DFT results

K2Si2O5 [Cc], B(Si), site 4a at 0.34 0.48 0.64 by HSE06 hybrid DFT (remark: further charges may be stable) -> (1-/0) acceptor level above the valence band 2.20 eV, (1-/0) acceptor level below the conduction band 3.97 eV
non-crystalline InGaZnO4, substitutional Ca on the Zn site, site-averaged by r2SCAN meta-GGA (remark: the same calculation in HSE06 failed its lab check; a learned potential made the glass) -> (0/1+) donor level above the valence band -0.04 eV
tetragonal SrZrO3, Nb(Zr) by HSE06 hybrid DFT (remark: The perfect crystal gains by a distortion that a defect or a carrier set off in another calculation, so it is probably unstable at 0 K, and these numbers are for the undistorted form) -> (0/1+) donor level above the valence band 4.20 eV, (0/1+) donor level below the conduction band 1.02 eV, (1-/0) acceptor level above the valence band 4.69 eV, (1-/0) acceptor level below the conduction band 0.53 eV
Be5Te3Se2 [I-4m2], Te(i) by HSE06 hybrid DFT (remark: further charges may be stable) -> (0/2+) transition level above the valence band 0.15 eV, (0/2+) transition level below the conduction band 2.51 eV
Sc3Ga5O12 [Ia-3d], Si(Ga), site 24d at 0.38 0 0.25 by r2SCAN with HSE06 band edges (remark: further charges may be stable) -> (0/1+) donor level above the valence band 4.97 eV, (0/1+) donor level below the conduction band 0.47 eV
Tl2SiS3 [P-1], V(Tl), site 2i at 0.31 0.26 0.61 by r2SCAN+rVV10 with HSE06 band edges (remark: further charges may be stable) -> (1-/0) acceptor level above the valence band 0.30 eV, (1-/0) acceptor level below the conduction band 2.34 eV
ZrSiO4 [I41/amd], F on O's site by HSE06 hybrid DFT (remark: the host may rearrange around F_O(-1)) -> (1-/1+) transition level above the valence band 5.41 eV, (1-/1+) transition level below the conduction band 1.04 eV
La6WO12 [R-3], V(W) by HSE06 hybrid DFT -> (2+/3+) triple donor level above the valence band 0.76 eV, (2+/3+) triple donor level below the conduction band 3.81 eV, (0/2+) transition level above the valence band 1.62 eV, (0/2+) transition level below the conduction band 2.94 eV, (2-/0) transition level above the valence band 1.70 eV, (2-/0) transition level below the conduction band 2.87 eV
Ag2In2Se3S [C2], V(In) by r2SCAN+rVV10 with HSE06 band edges (remark: further charges may be stable) -> (3-/1-) transition level above the valence band 1.06 eV, (3-/1-) transition level below the conduction band 0.11 eV
Ba2BiInS5 [Cmc2_1], V(Ba), site 4a at 0 0.13 0.37 by HSE06 hybrid DFT (remark: further charges may be stable) -> (2-/2+) transition level above the valence band 0.79 eV, (2-/2+) transition level below the conduction band 1.49 eV
ilmenite-type ZnTiO3 [R-3], Li on Zn's site by DD-RSH-CAM (remark: further charges may be stable) -> (1-/1+) transition level above the valence band 1.53 eV, (1-/1+) transition level below the conduction band 4.53 eV
Ba2Si [Pnma], Si vacancy by DD-RSH-CAM (remark: further charges may be stable) -> (1+/2+) double donor level above the valence band 0.17 eV, (1+/2+) double donor level below the conduction band 0.01 eV, (0/1+) donor level above the valence band 0.18 eV, (0/1+) donor level below the conduction band 0.00 eV